{"formula": "MnCd6 intermetallic", "sg": "No. 63", "xc": "r²SCAN", "remark": "another spin order may be lower", "total magnetization per formula unit [μ_B]": 3.86}
{"formula": "bismuth monotelluride", "sg": "No. 225", "xc": "r²SCAN+rVV10", "total moment μ_tot [μB per formula unit]": 0.00}
{"formula": "Ca2TiSnSi2O10", "sg": "No. 2", "xc": "HSE06", "total spin moment [μB per formula unit]": 0.00}
{"formula": "ScAl3N4 (scandium aluminum nitride)", "sg": "No. 31", "xc": "r²SCAN", "total magnetic moment per formula unit [μB]": 0.00}
{"formula": "CsPd2Te3 (cesium palladium telluride)", "sg": "No. 166", "xc": "r²SCAN", "total magnetic moment [μB/formula unit]": 0.00}
{"formula": "CoPtPdNi5 intermetallic", "sg": "No. 123", "xc": "PBEsol+SOC", "remark": "another spin order may be lower", "magnetic moment [μB/formula unit]": 5.54}
{"formula": "Mn2Sb2Te5", "sg": "No. 164", "xc": "PBE+D3(BJ)", "remark": "other calculations of this phase find no net moment", "magnetic moment [μB/formula unit]": 9.64}
{"formula": "ZrCo4Au intermetallic", "sg": "No. 216", "xc": "r²SCAN", "total magnetic moment [μB/formula unit]": 6.17}
{"formula": "CdZn7Sn8As16 (cadmium zinc tin arsenide)", "sg": "No. 82", "xc": "HSEsol", "total magnetic moment [μB/formula unit]": 0.00}
{"formula": "CrGaS2Br2", "sg": "No. 25", "xc": "rev-vdW-DF2", "remark": "another spin order may be lower", "total magnetic moment [μB per formula unit]": 3.0}
{"formula": "TmNiGe (thulium nickel germanide)", "sg": "No. 194", "xc": "HISS", "remark": "another spin order may be lower", "total magnetic moment [μB/formula unit]": 1.99}
{"formula": "CdFeF5 (cadmium iron fluoride)", "sg": "No. 14", "xc": "PBE+U", "magnetic moment per formula unit [μB]": 0.00}
{"formula": "Cu2Ga2Te3Se", "sg": "No. 5", "xc": "r²SCAN+rVV10", "net moment per formula unit [μB]": 0.00}
{"formula": "trilithium antimonide", "sg": "No. 223", "xc": "PBE", "net moment [μB/formula unit]": 0.00}
{"formula": "Ni3Co2Pt intermetallic", "sg": "No. 6", "xc": "PBEsol", "remark": "another spin order may be lower", "magnetic moment per formula unit [μB]": 5.70}
{"formula": "Si4(OH)5F11", "sg": "No. 1", "xc": "r²SCAN+rVV10", "magnetic moment [μB/formula unit]": 0.00}
{"formula": "Ni3Fe3O8 (nickel iron oxide)", "sg": "No. 44", "xc": "r²SCAN+U", "magnetic moment [μB/formula unit]": 6.00}
{"formula": "TaRuB (tantalum ruthenium boride)", "sg": "No. 51", "xc": "r²SCAN+rVV10", "magnetic moment [μB/formula unit]": 0.00}
{"formula": "Ta4GeC3", "sg": "No. 194", "xc": "r²SCAN", "net magnetic moment [μB/formula unit]": 0.00}
{"formula": "MnAl2Si", "sg": "P21/c", "xc": "r²SCAN+rVV10", "total moment μ_tot [μB per formula unit]": 0.00}
{"formula": "BaFeSO", "sg": "P21/m", "xc": "rev-vdW-DF2", "total magnetic moment [μB/formula unit]": 0.00}
{"formula": "ZrMn2Pd8 intermetallic", "sg": "No. 12", "xc": "r²SCAN", "net moment per formula unit [μB]": 0.00}
{"formula": "Ca3Ce2PaP6 (calcium cerium protactinium phosphide)", "sg": "No. 12", "xc": "r²SCAN", "total spin moment per formula unit [μB]": 1.00}
{"formula": "YMgCo4", "sg": "F-43m", "xc": "r²SCAN", "magnetic moment per formula unit [μB]": 5.57}